Crystal	Space group	System	Method	Result
monoclinic HfZrFeSi2	C2/m	-	DFT (r2SCAN)	states at the Fermi level per eV per atom of its element (Hf 5d) 0.46; states at the Fermi level per eV per atom of its element (Zr 4d) 0.60; states at the Fermi level per eV per atom of its element (Fe 3d) 0.87; states at the Fermi level per eV per atom of its element (Si 3p) 0.099
monoclinic BeCN2	Cm	-	r2SCAN+rVV10 and r2SCAN	elastic constant (C46) -67.1 GPa
rhombohedral Ca4PtO6	R-3c	electrons as charge carriers	HSE06 with spin–orbit coupling	Seebeck coefficient at 600 K (doping 1e+18 per cm³) -800 μV/K; Seebeck coefficient at 600 K (doping 1e+19 per cm³) -602 μV/K; Seebeck coefficient at 600 K (doping 1e+20 per cm³) -404 μV/K; Seebeck coefficient at 600 K (doping 1e+21 per cm³) -211 μV/K
hexagonal Y2NS	P63/mmc	-	PET-OMat-S (machine-learned potential)	volume 17.9 Å³/atom
tetragonal GaMoO4	I41md	-	r2SCAN+U+rVV10	bulk modulus 228 GPa
cubic Li(100) on top of cubic VN(100)	-	-	r2SCAN+rVV10	work of separation 1.74 J/m²; shortest distance across 1.89 Å; contact potential -0.681 eV
monoclinic Sc2TiNbN4	P2/m	-	DFT (r2SCAN)	plasma frequency 5.55 eV; rms Fermi velocity 5.94 ×10⁵ m/s; resistivity times mean free path 10.1 ×10⁻¹⁶ Ω m²; lowest plasma frequency 4.80 eV; highest plasma frequency 5.90 eV; resistivity times mean free path along best axis 9.09 ×10⁻¹⁶ Ω m²
tetragonal MgIrGa5	P4/mmm	-	DFT (r2SCAN)	formation energy -0.25 eV/atom